copper(II) hexafluorozirconate (CuZrF<sub>6</sub>) (C2/m, monoclinic) / DFT-r2SCAN / E<sub>f</sub>: -3.17 eV/atom
sodium fluorotitanate (Na<sub>2</sub>TiF<sub>6</sub>) (P321, trigonal) / DFT-r2SCAN (remark: signs depend on the cell's orientation) / piezoelectric tensor component e<sub>11</sub>: 0.06 C/m² / piezoelectric tensor component e<sub>14</sub>: 0.08 C/m²
K2Ca3Si3O10 (C2/c) / DFT-r2SCAN / K: 78.8 GPa
Ru<sub>2</sub>FeCr (P4/mmm, tetragonal) / DFT-r2SCAN / V<sub>zz</sub> at the Cr nucleus: -0.43 ×10²¹ V/m² / EFG asymmetry parameter η at the Cr site: 0.00 / abs(C<sub>Q</sub>) for Cr: 1.56 MHz / position of the highest-frequency peak in the chromium NQR spectrum: 0.778 MHz / V<sub>zz</sub> at the Fe nucleus: -1.61 ×10²¹ V/m² / EFG asymmetry parameter η at the Fe site: 0.00